DFT results

* CuAsTe in P-3m1: optPBE-vdW cell volume V (Z = 2) 157.8 Å³
* ordered Sn0.875Si0.125 in P-4m2: DFT-PBEsol cell volume V 261.3 Å³, number of atoms in the cell 8
* Mg4Bi2O in I4/mmm: r2SCANh cell volume V 281.9 Å³, number of atoms in the cell 14
* Y8MgC4 in C2/m: DFT-r2SCAN cell volume V 589.4 Å³, number of atoms in the cell 26, volume per atom 22.67 Å³
* BaAg2ThBr8 in P-1: r2SCAN+rVV10 cell volume V 402.0 Å³, number of atoms in the cell 12
* Ba4N2BrI in R-3m: DFT (LDA) cell volume V (hexagonal axes) 680.9 Å³, number of formula units Z 3, volume per atom 28.37 Å³
* CsK3H3Br in Pmmm: DFT-PBEsol cell volume V (Z = 1) 227.7 Å³
* K2GeBr6 in P4/mnc: DFT-r2SCAN cell volume V 561.8 Å³, number of formula units Z 2, volume per atom 31.21 Å³
* Cd7S3SeTe3 in R3m: DFT-PBEsol cell volume V (hexagonal axes, Z = 3) 973.5 Å³
* calomel (mercury monochloride): r2SCAN+D3(BJ) cell volume V 218.0 Å³, number of atoms in the cell 8, volume per atom 27.25 Å³
* SrCa4Pd2 in P2_1/m: DFT-r2SCAN cell volume V 437.1 Å³, number of formula units Z 2, volume per atom 31.22 Å³
* Ga5N2P2Sb in R3m: SevenNet-0 (machine-learned potential) cell volume V (hexagonal axes, Z = 3) 566.3 Å³